Computed values

Within DFT (r2SCAN), Cs₂KOsO₆ (cesium potassium osmium oxide) [C2/m, monoclinic] is found to have a volume of the conventional unit cell of 754.4 Å³ and a number of atoms in the cell of 40.